DFT results

Formula, Symmetry, Method, Result
Zn6TiO8, Fm-3m, MS0, unit cell volume 632.2 Å³; number of atoms in the cell 60; volume per atom 10.54 Å³
Cr2NiB2, Immm, MACE-MPA-0 (machine-learned potential), cell volume V (Z = 2) 87.30 Å³; volume per atom 8.730 Å³
Sn2HfSiO8, Cmm2, DFT (PBEsol), volume of the conventional unit cell (24 atoms) 266.7 Å³; volume per atom 11.11 Å³
Mg2CdZnO4, P4mm, MACE-MPA-0+D3(BJ) (machine-learned potential), cell volume 85.78 Å³; number of formula units Z 1
WO3, P6/mmm, MACE-MPA-0 (machine-learned potential), volume of the conventional unit cell (Z = 1) 43.71 Å³
Ti5Si, R32, DFT (r2SCAN), conventional cell volume (hexagonal axes) 291.1 Å³; number of atoms in the cell 18; volume per atom 16.17 Å³
Ba4SnP, P4/mmm, MS1, cell volume 259.6 Å³; number of atoms in the cell 6
Cu12Ga3Ge, Fmm2, DFT (PBEsol), conventional cell volume (64 atoms) 781.5 Å³
NiHf3S6, C2/m, DFT (r2SCAN), volume of the conventional unit cell 857.2 Å³; number of formula units Z 4
LiGaVS4, Imma, MACE-MPA-0 (machine-learned potential), cell volume (28 atoms) 523.0 Å³
orthorhombic TmMnO3, -, DFT (r2SCAN), unit cell volume 218.2 Å³; number of formula units Z 4
AuSbTe2, R-3m, MACE-MPA-0 (machine-learned potential), unit cell volume (hexagonal axes) 336.8 Å³; number of atoms in the cell 12